Computed values

## FeO₅SbSr (C2/c, No. 15)
r2SCAN+U results
critical temperature for antiferromagnetic order: 50 K
MFA critical temperature T_c: 67 K
Curie–Weiss temperature: -73 K
magnon bandwidth: 7.5 meV
maximum magnon propagation speed: 4.6 km/s
smallest spin wave velocity: 2.2 km/s

## Ni₃W (P4/mmm, No. 123)
r²SCAN results
remark: doubtful: the cells may be in different spin or electronic states, so their differences needn't come from the stated change
E_f: 0.11 eV per atom